{"compound": "hexagonal Ti2Fe12P7", "space_group": "P-6, hexagonal", "method": "r2SCAN meta-GGA", "energy above hull [meV/atom]": 41, "cohesive energy [eV/atom]": 4.72, "states at Fermi level [per eV per atom]": 0.31, "unenhanced Sommerfeld coefficient [mJ/(mol K²)]": 15.1, "density [g/cm³]": 6.82}
{"compound": "tetragonal Eu2UF8", "space_group": "I4/mmm, tetragonal", "method": "r²SCAN+U", "energy above hull [meV/atom]": 71, "states at Fermi level [per eV per atom]": 1.34, "unenhanced Sommerfeld coefficient [mJ/(mol K²)]": 34.8, "density [g/cm³]": 6.16, "states at Fermi level with spin-orbit coupling [per eV per atom]": 1.33}